- PdAgSn6 (space group R-3): PBEsol formation enthalpy -0.10 eV atom⁻¹
- HgCd2SeS2 (space group Cmc21), vanadium substitutional on Cd, growth conditions giving the lowest defect formation energy: r2SCAN+rVV10 with HSE06 band edges (remark: further charges may be stable) defect formation energy at the valence band maximum (q = +3) -0.49 eV, defect formation energy at the valence band maximum (q = +2) -0.39 eV, defect formation energy at the valence band maximum (q = +1) -0.12 eV
- CdIn2SnAs4 (space group I-42m): r2SCAN+rVV10 combined compliance S11 + S12 (0 K) 13.7 1/TPa, S13 at 0 K -8.02 1/TPa, S33 at 0 K 21.9 1/TPa
- amorphous 93.6TiO2–6.4Al2O3 (mol%): r2SCAN+rVV10 (remark: a learned potential made the glass) density d 3.82 g/cm³
- SrTaNO2 (space group P4mm): PBEsol (remark: doubtful) relative permittivity εr (electronic contribution, averaged over directions) 6.085, orientationally averaged refractive index in the long-wavelength limit 2.467
- RbScPH (space group P63mc): PET-OMAD-S+D3(BJ) (machine-learned potential) bulk elastic modulus 34 GPa
- Ba2SrV2O8 (space group R-3m): r²SCAN ΔE_hull 16 meV/atom, cohesive energy 6.04 eV atom⁻¹, ρ_calc 4.91 g/cm³
- BiTa3(PO4)6 (space group R3): r2SCAN shifted to the HSE06 gap zero-frequency electronic refractive index 1.75, electronic part of the relative permittivity (εel) 3.07, optical constant n at 589 nm 1.79, optical birefringence (λ → ∞) 0.009, Δn(589 nm) 0.010, Abbe number Vd 31
- RaCo2CmO5 (space group P4/mmm): r2SCAN+U Co spin moment magnitude (with SOC) 2.34 μ_B, size of the spin moment μS per curium atom with spin-orbit interaction included 6.16 μ_B
- Bi2TiO5 (space group Cmc21): r²SCAN lattice thermal conductivity κa at 300 K from r2SCAN BTE calculations 1.12 W/(m K), b-axis lattice thermal conductivity at 300 K from the Boltzmann transport equation with r2SCAN 1.31 W/(m K), κL along c at 300 K (r2SCAN-BTE) 1.56 W/(m K), phonon mean free path at 50% cumulative lattice thermal conductivity at 300 K (BTE, r2SCAN) 5.0 nm, direction-averaged phonon thermal conductivity of the isotopically pure crystal at 300 K from the Boltzmann transport equation with r2SCAN 1.33 W/(m K), Γ_4ph/Γ_total of heat-carrying phonons at 300 K (r2SCAN, BTE) 20.7 %
- LaScO2S (space group P4mm): r2SCAN+SOC band gap Eg including spin-orbit coupling (r2SCAN) 3.46 eV
- CsLiNpSe3 (space group Cmcm): r2SCAN+rVV10 c-axis electron effective mass 2.0 m0, effective electron mass in the a direction 4.3 m0